Compound & Symmetry & Functional & Magnetic moment [μB per formula unit] \\
\hline
LaN$_{5}$TaTi$_{3}$ & Pmmn & r²SCAN & 0.00 \\
HO$_{2}$Y & Pm & r2SCAN+rVV10 & 0.00 \\
AlGeO$_{6}$Ta & P4$_{2}$nm & r²SCAN & 0.00 \\
ZrSe5 & Cmcm & r2SCAN+rVV10 & 0.00 \\
In3MnFe2O9 & Cmcm & r²SCAN & 0.00 \\
Ni$_{4}$Si$_{4}$Y$_{3}$ & Immm & PBE & 0.00 \\
B$_{4}$Co$_{2}$Ir$_{2}$La & P$\bar{4}$ & r²SCAN & 0.00 \\
Mn$_{5}$O$_{8}$Zn$_{3}$ & C2 & PBE & 4.99 \\
CrSb$_{2}$ & Fdd2 & LAK & 0.00 \\
C$_{4}$H$_{2}$O$_{2}$SCl$_{2}$ & C2/c & r2SCAN+D4 & 0.00 \\
Be$_{3}$F$_{9}$KMg & P6$_{3}$ & r2SCAN0 & 0.00 \\
Br$_{6}$MnPuRb & P$\bar{3}$1c & r2SCAN+U & 0.00 \\